{"compound": "ordered ZrGe0.5Si1.5N4", "space_group": "R-3m", "method": "PET-OMat-S (machine-learned potential)", "unit cell volume (hexagonal axes) [Å³]": 443.8, "number of atoms in the cell": 42}
{"compound": "ordered ZnS0.5Te0.5", "space_group": "R3m", "method": "DFT (PBEsol)", "unit cell volume (hexagonal axes, 12 atoms) [Å³]": 281.6}
{"compound": "Y2TaPd9", "space_group": "P4/mmm", "method": "DFT (r2SCAN)", "volume of the conventional unit cell [Å³]": 197.5, "number of atoms in the cell": 12}
{"compound": "NiCo4Ti9Ge8", "space_group": "Immm", "method": "DFT (PBE)", "unit cell volume (44 atoms) [Å³]": 651.6, "volume per atom [Å³]": 14.81}
{"compound": "B2 CoHf", "method": "DFT (r2SCAN)", "conventional cell volume (Z = 1) [Å³]": 31.82, "volume per atom [Å³]": 15.91}
{"compound": "Ta3W4", "space_group": "C2/m", "method": "DFT (PBEsol)", "unit-cell volume [Å³]": 229.4, "number of atoms in the cell": 14}
{"compound": "Ga4Cu4Hf3", "space_group": "Immm", "method": "DFT (r2SCAN)", "volume of the unit cell [Å³]": 338.4, "number of formula units Z": 2, "volume per atom [Å³]": 15.38}
{"compound": "Ru3Ge", "space_group": "Pm-3m", "method": "DFT (PBEsol)", "volume of the unit cell [Å³]": 54.45, "number of formula units Z": 1}
{"compound": "C2H4S2", "space_group": "Pna21", "method": "r2SCAN+D4", "unit cell volume [Å³]": 445.0, "number of formula units Z": 4}
{"compound": "In3Cu2", "space_group": "P-3m1", "method": "hybrid DFT (HSE06)", "unit cell volume [Å³]": 98.44, "number of formula units Z": 1}
{"compound": "CrB-type NiB", "method": "MACE-MPA-0 (machine-learned potential)", "unit-cell volume (Z = 4) [Å³]": 63.52, "volume per atom [Å³]": 7.940}
{"compound": "Au8Ag3In2", "space_group": "Cmmm", "method": "DFT (r2SCAN)", "conventional cell volume [Å³]": 520.9, "number of atoms in the cell": 26, "volume per atom [Å³]": 20.03}
{"compound": "BiLi3", "space_group": "P63/mmc", "method": "GAM", "cell volume [Å³]": 184.7, "number of formula units Z": 2}
{"compound": "MoTaAs2", "space_group": "Imm2", "method": "DFT (PBEsol)", "conventional cell volume [Å³]": 131.8, "number of atoms in the cell": 8}
{"compound": "AgNa7", "space_group": "Fm-3m", "method": "DFT (r2SCAN)", "unit cell volume [Å³]": 1015, "number of formula units Z": 4}
{"compound": "Al4W2Si", "space_group": "C2/m", "method": "DFT (r2SCAN)", "conventional cell volume (Z = 4) [Å³]": 406.6, "volume per atom [Å³]": 14.52}
{"compound": "LiAgV2O6", "space_group": "R3", "method": "r2SCAN+D4", "unit cell volume (hexagonal axes, Z = 3) [Å³]": 313.5, "volume per atom [Å³]": 10.45}
{"compound": "ZrN", "space_group": "P63/mmc", "method": "DFT (r2SCAN)", "unit cell volume [Å³]": 48.22, "number of formula units Z": 2}
{"compound": "Al8AcBa3", "space_group": "Pmma", "method": "DFT (r2SCAN)", "volume of the unit cell [Å³]": 647.5, "number of atoms in the cell": 24, "volume per atom [Å³]": 26.98}
{"compound": "Ga12Zn6Pt", "space_group": "R-3", "method": "DFT (r2SCAN)", "cell volume (hexagonal axes, Z = 3) [Å³]": 991.8, "volume per atom [Å³]": 17.40}
{"compound": "ordered GeS0.5Se0.5", "space_group": "R-3m", "method": "MACE-MPA-0 (machine-learned potential)", "cell volume V (hexagonal axes) [Å³]": 257.3, "number of atoms in the cell": 12, "volume per atom [Å³]": 21.44}
{"compound": "MgCa4Ge2N6", "space_group": "Fddd", "method": "DFT (r2SCAN)", "unit cell volume [Å³]": 1488, "number of formula units Z": 8, "volume per atom [Å³]": 14.31}
{"compound": "CdAs2", "space_group": "I4122", "method": "PET-OMAD-S (machine-learned potential)", "cell volume V (12 atoms) [Å³]": 297.3}
{"compound": "GaReRu2", "space_group": "Fm-3m", "method": "DFT (r2SCAN)", "volume of the conventional unit cell [Å³]": 226.1, "number of atoms in the cell": 16}